DFT results

Within r2SCAN, PtGa$_{4}$ (space group P4/mmm, #123) is found to have a volume of the conventional unit cell of 95.05 Å³ and a number of atoms in the cell of 5. Within r2SCAN, Cd$_{4}$SSe$_{2}$Te (space group P2/m, #10) is found to have a volume of the conventional unit cell (8 atoms) of 188.9 Å³ and a volume per atom of 23.61 Å³. C$_{10}$H$_{5}$FN$_{2}$ (space group P-1, #2) was studied in HSE06+D3(BJ), where its volume of the conventional unit cell (Z = 2) equals 404.6 Å³. LiPtNiGa (space group F-43m, #216) was studied in PBEsol, where its volume of the conventional unit cell equals 199.2 Å³ and its number of atoms in the cell equals 16. Within r²SCAN+U, Na$_{2}$CoRuO$_{4}$ (space group P2/m, #10) is found to have a volume of the conventional unit cell (8 atoms) of 86.40 Å³. Within SevenNet-0 (machine-learned potential), Li$_{2}$CaSiO$_{4}$ (space group I-42m, #121) is found to have a volume of the conventional unit cell of 170.3 Å³ and a number of atoms in the cell of 16. Within GFN1-xTB (tight binding), SnSi3 (space group P-4m2) is found to have a volume of the conventional unit cell of 96.41 Å³ and a number of formula units Z of 1. Within PBEsol, CuIn$_{3}$As$_{2}$S$_{2}$ (space group P-4m2, #115) is found to have a volume of the conventional unit cell of 194.4 Å³ and a number of atoms in the cell of 8. CaPdCuGa$_{2}$ (space group I-4m2, #119) was studied in r²SCAN+SOC, where its volume of the conventional unit cell equals 183.9 Å³, its number of atoms in the cell equals 10 and its volume per atom equals 18.39 Å³. chalcopyrite MgSiAs$_{2}$ was studied in PET-MAD-S 1.6+D3(BJ) (machine-learned potential), where its volume of the conventional unit cell (Z = 4) equals 368.9 Å³ and its volume per atom equals 23.06 Å³. ZnWO4 (space group P-1) was studied in MACE-MPA-0 (machine-learned potential), where its volume of the conventional unit cell (12 atoms) equals 139.2 Å³ and its volume per atom equals 11.60 Å³. BaSi$_{6}$N$_{8}$ (space group Imm2, #44) was studied in r2SCAN, where its volume of the conventional unit cell equals 359.4 Å³ and its number of formula units Z equals 2. IrPtNi$_{2}$Si$_{5}$ (space group Imm2, #44) was studied in PBEsol, where its volume of the conventional unit cell (Z = 2) equals 252.8 Å³ and its volume per atom equals 14.04 Å³. Within PBEsol, Mn$_{2}$AlB (space group Pmn2$_{1}$, #31) is found to have a volume of the conventional unit cell of 86.35 Å³ and a number of formula units Z of 2. Within PET-OMat-S (machine-learned potential), Al$_{5}$P$_{3}$AsSb (space group R3m, #160) is found to have a volume of the conventional unit cell (hexagonal axes) of 690.8 Å³ and a number of formula units Z of 3. AuCuSb$_{2}$ (space group P-3m1, #164) was studied in PET-OMAD-S (machine-learned potential), where its volume of the conventional unit cell equals 83.51 Å³ and its number of atoms in the cell equals 4. Within r²SCAN+rVV10, TlHF$_{2}$ (space group I4/mcm, #140) is found to have a volume of the conventional unit cell of 237.1 Å³ and a number of atoms in the cell of 16. Within PBE, YSc$_{6}$AlN$_{8}$ (space group C2/m, #12) is found to have a volume of the conventional unit cell of 372.0 Å³ and a number of atoms in the cell of 32. Sc$_{3}$InB$_{2}$N$_{6}$ (space group Amm2, #38) was studied in r2SCAN, where its volume of the conventional unit cell (24 atoms) equals 261.6 Å³. Within MACE-MPA-0 (machine-learned potential), Zr$_{4}$CoPd (space group P4/mmm, #123) is found to have a volume of the conventional unit cell of 116.4 Å³ and a number of formula units Z of 1. Within PBEsol, AuCd-type NbPt is found to have a volume of the conventional unit cell of 63.63 Å³ and a number of formula units Z of 2. Within PET-OMat-S (machine-learned potential), Y3CoZn2 (space group P4/mmm) is found to have a volume of the conventional unit cell of 129.1 Å³ and a number of formula units Z of 1. CsRbSr$_{2}$P$_{2}$ (space group P4mm, #99) was studied in LC-ωPBE, where its volume of the conventional unit cell equals 224.4 Å³, its number of atoms in the cell equals 6 and its volume per atom equals 37.41 Å³. Within PBEsol, Ga$_{4}$Al$_{2}$NAs$_{5}$ (space group P3m1, #156) is found to have a volume of the conventional unit cell of 250.2 Å³, a number of atoms in the cell of 12 and a volume per atom of 20.85 Å³.